Calculated properties

Q: What does r2SCAN give for MgAg2SnS4 (space group P-42m)?
A: The conventional cell volume (Z = 1) is 190.3 Å³ and the volume per atom is 23.79 Å³.